LaPd<sub>2</sub>Sb<sub>2</sub> [P4/nmm] by the RPA on formation and cohesion (on r2SCAN's orbitals) -> formation energy by the RPA -0.928 eV per atom